TiIr5 (space group Cmmm); PBEsol; unit cell volume 169.1 Å³; number of atoms in the cell 12
CsNd₁₂Co₁₂Si₁₂ (space group #65); r²SCAN+rVV10; cell volume V (74 atoms) 1647 Å³
NaCu(SO₄)F (space group #15); r²SCAN+U; cell volume 370.9 Å³; number of formula units Z 4
L21 HfPd₂In; PET-OMAD-S (machine-learned potential); conventional cell volume (16 atoms) 275.3 Å³; volume per atom 17.21 Å³
testibiopalladite (PdSbTe); PBEsol; unit-cell volume (12 atoms) 278.5 Å³; volume per atom 23.21 Å³
MoCu₅ (space group #189); PBEsol; unit cell volume 72.21 Å³; number of atoms in the cell 6
BeMg₂S₂Se (space group #156); MACE-MPA-0 (machine-learned potential); unit cell volume (Z = 1) 129.8 Å³
Ge₄N₄OS (space group #8); MACE-MPA-0 (machine-learned potential); unit cell volume (20 atoms) 296.3 Å³
CsTiBr3 (space group P63/mmc); PET-OMat-S (machine-learned potential); unit-cell volume 334.1 Å³; number of atoms in the cell 10
MnIn24As7Te24 (space group P1); r²SCAN+rVV10; volume of the conventional unit cell 1864 Å³; number of formula units Z 1
SrIrO₆I (space group #149); r2SCAN; cell volume V (9 atoms) 128.7 Å³
C₃₁H₁₉N₃ (space group #9); PET-OMat-S+D3(BJ) (machine-learned potential) (remark: doubtful: the cell isn't fully relaxed); unit cell volume 2100 Å³; number of atoms in the cell 212
YPd₉Au₂ (space group #123); r2SCAN; unit-cell volume 193.1 Å³; number of formula units Z 1
ZB InAs; PBE+D3(BJ); volume of the conventional unit cell 228.7 Å³; number of atoms in the cell 8; volume per atom 28.59 Å³
MgZn₂O₃ (space group #71); PET-OMat-S (machine-learned potential); volume of the unit cell (12 atoms) 120.3 Å³
K2NiRuH6 (space group Fm-3m); r²SCAN+rVV10; cell volume 398.8 Å³; number of atoms in the cell 40; volume per atom 9.970 Å³
NaCaCl₃ (space group #161); MACE-MPA-0 (machine-learned potential); unit cell volume (hexagonal axes) 822.4 Å³; number of formula units Z 6
Hf3Fe4In (space group R-3m); r²SCAN+rVV10; unit cell volume (hexagonal axes, Z = 3) 355.8 Å³; volume per atom 14.83 Å³
CoSb₂MnO₆ (space group #15); PBE+U; cell volume V 542.8 Å³; number of atoms in the cell 40
MgHgCl4 (space group C2/m); r²SCAN+rVV10; volume of the unit cell 286.3 Å³; number of formula units Z 2
La₂YAlO₆ (space group #123); PBEsol; unit cell volume 132.1 Å³; number of atoms in the cell 10
TbFeCl (space group #166); r2SCAN; volume of the unit cell (hexagonal axes, 18 atoms) 410.6 Å³
Mn₂Ti₃N₅ (space group #123); r²SCAN+U; unit-cell volume (Z = 4) 386.4 Å³
Li₄H₃Cl (space group #221); PBE; unit cell volume (Z = 1) 92.36 Å³
GdYbAgS₃ (space group #12); r2SCAN; cell volume 524.4 Å³; number of formula units Z 4
AgCu₅ (space group #123); r²SCAN+D3(BJ); unit-cell volume (6 atoms) 73.69 Å³
ScCu₂Si (space group #63); PET-MAD-S 1.6 (machine-learned potential); conventional cell volume (16 atoms) 231.2 Å³
CuAu-ordered InGaSb₂ (space group #115); RPBE; unit-cell volume (4 atoms) 136.8 Å³; volume per atom 34.20 Å³
CaNiF₆ (space group #148); PET-MAD-S 1.6+D3(BJ) (machine-learned potential); cell volume (hexagonal axes, 24 atoms) 305.0 Å³
CsKSe (space group F-43m); r2SCAN; conventional cell volume 537.8 Å³; number of formula units Z 4
Zr₈O₃N (space group #10); r2SCAN; unit cell volume 191.0 Å³; number of atoms in the cell 12; volume per atom 15.92 Å³
MgNb2Si2 (space group P4/mbm); SOGGA; unit cell volume (10 atoms) 156.6 Å³; volume per atom 15.66 Å³